NaBeB4 (sodium beryllium boride) (Cmcm, orthorhombic) by r2SCAN meta-GGA => ratio of the second-largest to the largest principal plasma energy 0.94, flat-surface solar absorptance 45 %, daylight transmittance at a film thickness of 10 nm 55 %, −Re(ε)/Im(ε) at a wavelength of 633 nm 0.72, R at 633 nm 57 %, reflectance contrast between polarisations at 633 nm 49 points
intermetallic ScAu2 (I4/mmm, tetragonal) by r2SCAN meta-GGA => ratio of the second-largest to the largest principal plasma energy 1, flat-surface solar absorptance 51 %, daylight transmittance at a film thickness of 10 nm 20 %, −Re(ε)/Im(ε) at a wavelength of 633 nm 0.00, R at 633 nm 48 %, reflectance contrast between polarisations at 633 nm 4 points